First-principles data

dhcp iron monohydride / r2SCAN+SOC / MAE per unit volume: 1.29 MJ/m³ / magnetic anisotropy energy (MAE): 0.11 meV per magnetic atom / dimensionless magnetic hardness (κ): 0.58 / theoretical (BH)_max: 961 kJ/m³ / spin magnetization μ₀M: 2.20 T; vs lab value: FeH (ε' (double hcp), P63/mmc): saturation moment per atom = 1.1 μB (0 K, approximate, x about 1)
Ni-Pd-Pt compound NiPd$_{4}$Pt in C2/m, monoclinic / r2SCAN+SOC / MAE per unit volume: 2.14 MJ/m³ / magnetic anisotropy energy (MAE): 1.2 meV per magnetic atom / anisotropy field: 15 T / dimensionless magnetic hardness (κ): 4.59 / theoretical (BH)_max: 25 kJ/m³ / spin magnetization μ₀M: 0.36 T
BaMn$_{2}$O$_{3}$ (barium manganese oxide) in Immm, orthorhombic / r2SCAN+SOC / MAE per unit volume: 0.53 MJ/m³ / magnetic anisotropy energy (MAE): 0.14 meV per magnetic atom